First-principles data

| Formula | Space group | Functional | Magnetic moment per formula unit [μB] |
|---|---|---|---|
| SrLaMnSnO6 | P1 | r2SCAN+U | 4.0 |